Simulation summary

## SrSnO3 (Cmcm), interstitial H
r²SCAN with HSE06 band edges results
transition level above valence band (+1/0): 4.09 eV
transition level below conduction band (+1/0): 0.03 eV